Computed values

ordered CdTe0.75Se0.25 [R3m, no. 160]
functional: r²SCAN+rVV10 and r²SCAN
remark: signs depend on the cell's orientation
piezoelectric coefficient d15: 3.6 pC/N
piezoelectric coefficient d22: -2.0 pC/N
piezoelectric coefficient d31: 1.5 pC/N
piezoelectric coefficient d33: -3.6 pC/N

HfAg4Zn5 [P4/mmm, no. 123]
functional: r2SCAN
single-crystal elastic constant C11: 136 GPa
single-crystal elastic constant C12: 96.1 GPa
single-crystal elastic constant C13: 101 GPa
single-crystal elastic constant C33: 120 GPa
single-crystal elastic constant C44: 68.7 GPa
single-crystal elastic constant C66: 54.1 GPa